Computed values

Formula; Space group; Functional; Remark; Formation energy per atom [eV/atom]; expt.
Rb2TeBr4I2; C2/m; DFT-PBEsol; -; -1.13; -
Ba3Cr2ZrO9; C2; r²SCAN+U; -; -2.93; -
Ti2TaMoGe2; Pmc2_1; DFT-r2SCAN; -; -0.56; -
ZrTiSi2; Pmn2_1; DFT-PBEsol; -; -0.92; -
Cu2ZnSiSe2S2; C2; DFT-r2SCAN; -; -0.58; -
LiSnNO; R3m; DFT-PBEsol; -; -0.95; -
CsMnSe2; C2/c; r²SCAN+rVV10; -; -1.08; -
Ti5P3; Pnma; DFT-r2SCAN; -; -1.22; -
MgAu2S2; I4_1/a; r²SCAN+rVV10; -; -0.47; -
Sr2Ta2O7; Cmcm; r²SCAN+rVV10; -; -3.38; -
CsInGa2Cl8; P-3; r²SCAN+rVV10; -; -1.56; -
FeVO3; P21/c; r²SCAN+U; -; -2.07; -
Al4Sb3As; R-3m; DFT-HSE06; -; -0.05; -
Y5Ir2Sb; I4/mcm; vdW-DF-cx; doubtful: it includes the strain energy of another functional's geometry; -0.84; -
brookite TiO2; -; r²SCAN+rVV10; -; -3.38; formation enthalpy -941.8 kJ/mol (brookite, 298 K)
TaTiNbMo3; P2/m; PET-MAD-S 1.6 (machine-learned potential); -; -0.10; -
Am2BrF4; R-3m; DFT-r2SCAN; -; -3.65; -
Mg2InGa; P4/mmm; SevenNet-l3i5 (machine-learned potential); -; -0.10; -
Sr2Ca2Mg2Sb3As; Cm; r²SCAN+D3(BJ); -; -1.17; -
BeZrIrAl; F-43m; DFT-r2SCAN; -; -0.70; -
ThRh2B2C; I4/mmm; DFT-r2SCAN; -; -0.74; -
Y8Ge5P; I-4; DFT-r2SCAN; -; -1.08; -
SrIn4; C2/m; DFT-r2SCAN; -; -0.41; -
Y10Ga3As3; P-62m; DFT-r2SCAN; -; -0.95; -
ScMn2B6; Immm; DFT-r2SCAN; -; -0.52; -
LaVF6; Fm-3m; r²SCAN+U; -; -3.77; -
Sr2GaSi; Amm2; DFT-r2SCAN; -; -0.54; -
Co3Be5; Im-3m; DFT-r2SCAN; -; -0.21; -
CuInAl3GaS8; R3m; DFT-r2SCAN; -; -1.01; -
CrFeRh2; I4/mmm; DFT-r2SCAN; -; -0.18; -
Y4IrAg; F-43m; DFT-r2SCAN; -; -0.50; -
SnPbC3Si3; Pm; DFT-PBEsol; -; 0.56; -